First-principles data

## YDS (#11)
DFT-r2SCAN results
cell volume V (Z = 2): 282.7 Å³

## Zr3AlS (Cmcm)
r²SCAN+SOC results
cell volume V (Z = 4): 403.4 Å³

## Ti₃W₂N₆ (#166)
DFT-r2SCAN results
cell volume V (hexagonal axes, 33 atoms): 343.5 Å³
volume per atom: 10.41 Å³

## orthorhombic copper metagermanate
HSE06+D3(BJ) results
remark: not the ground state
cell volume V: 117.6 Å³
number of atoms in the cell: 10

## K2Pt2Sn (C2/c)
r²SCAN+rVV10 results
cell volume V (20 atoms): 523.8 Å³

## Re5In (Cmmm)
DFT-PBEsol results
cell volume V (12 atoms): 183.8 Å³

## Mg2AlGa3O8 (R-3m)
MACE-MPA-0+D3(BJ) (machine-learned potential) results
cell volume V (hexagonal axes): 431.7 Å³
number of formula units Z: 3

## Cs2InBiI6 (Fm-3m)
DFT-r2SCAN results
cell volume V (Z = 4): 1989 Å³

## InGa₃PSb₂As (#25)
DFT-HSE06 results
cell volume V: 212.1 Å³
number of atoms in the cell: 8
volume per atom: 26.52 Å³

## VRuCoAl (#99)
DFT-PBEsol results
cell volume V: 49.42 Å³
number of atoms in the cell: 4
volume per atom: 12.36 Å³

## Zn₅Si (#189)
PET-OMat-S (machine-learned potential) results
cell volume V (Z = 1): 93.56 Å³
volume per atom: 15.59 Å³

## strontium metaniobate (#123)
PET-OMat-S (machine-learned potential) results
cell volume V (Z = 1): 128.9 Å³
volume per atom: 14.32 Å³

## Y₂Pt₂In (#127)
DFT-HSE06 results
cell volume V: 219.8 Å³
number of formula units Z: 2
volume per atom: 21.98 Å³

## LaAl (#194)
BEEF-vdW results
cell volume V: 216.0 Å³
number of atoms in the cell: 8
volume per atom: 27.00 Å³

## MgAg₈Sn₂ (#12)
DFT-r2SCAN results
cell volume V (22 atoms): 409.6 Å³
volume per atom: 18.62 Å³

## dimanganese antimonide (#129)
DFT-PBEsol results
remark: not the ground state
cell volume V: 93.37 Å³
number of atoms in the cell: 6

## Ti₃NbSn₂C₂ (#156)
r²SCAN+rVV10 results
cell volume V: 119.5 Å³
number of atoms in the cell: 8
volume per atom: 14.94 Å³

## InAl3Sb4 (P-43m)
BLYP results
cell volume V: 266.9 Å³
number of formula units Z: 1
volume per atom: 33.36 Å³

## B2 MgAg
r²SCAN0 results
cell volume V (2 atoms): 36.18 Å³
volume per atom: 18.09 Å³

## ScGaN₂ (#164)
DFT (LDA) results
cell volume V (12 atoms): 121.2 Å³
volume per atom: 10.10 Å³

## Sr₂PtAu (#123)
DFT-r2SCAN results
cell volume V (4 atoms): 104.5 Å³

## TaRuNiZn (#216)
HISS results
cell volume V (16 atoms): 218.6 Å³

## pentavanadium octasulfide (#12)
DFT-r2SCAN results
cell volume V (Z = 2): 498.2 Å³

## BeZn3Se2Te2 (Pmm2)
AM05 results
cell volume V (8 atoms): 190.6 Å³
volume per atom: 23.82 Å³

## Ga₄Se₃S (#156)
PBE+D3(BJ) results
cell volume V: 190.8 Å³
number of formula units Z: 1
volume per atom: 23.85 Å³

## Ni₂AgCu₄ (#44)
DFT-PBEsol results
cell volume V: 165.3 Å³
number of atoms in the cell: 14

## LaZn (#221)
DFT-r2SCAN results
cell volume V (Z = 1): 52.96 Å³

## In₃GaN₄ (#156)
CHGNet 0.3.0 (machine-learned potential) results
cell volume V (8 atoms): 119.8 Å³

## KPbIrH₆ (#156)
DFT-PBEsol results
cell volume V: 115.7 Å³
number of formula units Z: 1

## NiO (R-3m)
PBE+U results
cell volume V (hexagonal axes): 56.86 Å³
number of formula units Z: 3

## CeNbO4 (C2/c)
r²SCAN+U results
cell volume V (24 atoms): 328.3 Å³

## CuInSSe (Cc)
DFT-PBEsol results
cell volume V: 357.4 Å³
number of formula units Z: 4
volume per atom: 22.34 Å³